Q: What does GGA-PBE give for Pd3Ga (space group Cmcm, #63)?
A: The unit cell volume (16 atoms) is 241.9 Å³.

Q: What does GGA-PBEsol give for layered perovskite K2NiF4?
A: The unit cell volume (14 atoms) is 205.7 Å³ and the volume per atom is 14.69 Å³.

Q: What does rVV10 give for Sc3BiSeTe5 (space group Cm, #8)?
A: The unit cell volume is 620.7 Å³, the number of formula units Z is 2 and the volume per atom is 31.04 Å³.

Task: estimate the HSEsol result for orthorhombic PdGe.
Answer: unit cell volume (8 atoms) 124.4 Å³

Task: estimate the GGA-PBE result for Ge2Si3C3Sn2 (space group R3m, #160).
Answer: unit cell volume (hexagonal axes, 30 atoms) 505.5 Å³

Q: What does r²SCAN give for ScInF6 (space group R-3, #148)?
A: The unit cell volume (hexagonal axes) is 373.4 Å³ and the number of formula units Z is 3.

Q: What does r²SCAN give for CsKO2 (space group Pmn21)?
A: The unit cell volume is 191.9 Å³ and the number of formula units Z is 2.

Task: estimate the DFT-LDA result for MgLaZn (space group P-62m, #189).
Answer: unit cell volume (9 atoms) 209.8 Å³

Q: What does HSE give for α-Sr2CrO4?
A: The unit cell volume (Z = 2) is 179.4 Å³.

Task: estimate the DFT-LDA result for Hf3W3C5N (space group P31m, #157).
Answer: unit cell volume (12 atoms) 132.1 Å³

Q: What does r2SCAN+rVV10 give for C3H16N6O2S3 (space group C2/c, #15)?
A: The unit cell volume is 1132 Å³ and the number of formula units Z is 4.

Q: What does GGA-PBEsol give for Ca2RuBiO6 (space group C2/m, #12)?
A: The unit cell volume (Z = 2) is 266.3 Å³ and the volume per atom is 13.31 Å³.

Task: estimate the r²SCAN result for Ti4MoAl5 (space group P4/m, #83).
Answer: unit cell volume 157.8 Å³ and number of atoms in the cell 10

Q: What does r²SCAN give for Ba3FeRuO8 (space group R3m, #160)?
A: The unit cell volume (hexagonal axes) is 628.9 Å³ and the number of atoms in the cell is 39.

Task: estimate the PBE+D3(BJ) result for CuAsBr4 (space group C2/m, #12).
Answer: unit cell volume (12 atoms) 311.8 Å³

Task: estimate the r2SCAN+D3(BJ) result for Ge20H46N2O2Zn2 (space group P-1).
Answer: unit cell volume 1012 Å³ and number of atoms in the cell 72

Q: What does r2SCAN+D3(BJ) give for BiSBr (space group P-1, #2)?
A: The unit cell volume is 168.8 Å³ and the number of formula units Z is 2.

Task: estimate the r2SCAN+D3(BJ) result for YCl (space group C2/m, #12).
Answer: unit cell volume (Z = 4) 224.5 Å³

Task: estimate the GGA-PBEsol result for LaOs2Cu2C (space group P4/mmm, #123).
Answer: unit cell volume 90.67 Å³ and number of formula units Z 1

Q: What does SevenNet-0 (machine-learned potential) give for Sr4Al5Cd (space group Amm2, #38) (remark: doubtful: it relaxed to a cell whose proportions differ from the given one's by over 8%)?
A: The unit cell volume is 623.7 Å³ and the number of formula units Z is 2.

Task: estimate the PET-OMAD-S (machine-learned potential) result for PtAs2 (space group Pa-3, #205).
Answer: unit cell volume (12 atoms) 215.0 Å³

Task: estimate the r2SCAN+rVV10 result for Pr3CBr5 (space group C2/m).
Answer: unit cell volume (36 atoms) 1083 Å³ and volume per atom 30.08 Å³

Task: estimate the Stillinger-Weber (force field) result for wurtzite CdTe.
Answer: unit cell volume (4 atoms) 135.9 Å³

Task: estimate the r²SCAN result for Rb2S5 (space group P212121).
Answer: unit cell volume (28 atoms) 820.7 Å³